Zr6Bi2As (P-62m, hexagonal) by r2SCAN meta-GGA -> bandgap calculated with spin–orbit coupling (SOC) 0.00 eV
GeSeS (Fdd2, orthorhombic), randomly mixed alloy by HSE06 hybrid DFT -> bandgap calculated with spin–orbit coupling (SOC) 2.77 eV
Ru2HfSi (Cmcm, orthorhombic) by r2SCAN meta-GGA -> bandgap calculated with spin–orbit coupling (SOC) 0.00 eV
CuPtAsO6 (P-31c, trigonal) by r2SCAN meta-GGA -> bandgap calculated with spin–orbit coupling (SOC) 0.00 eV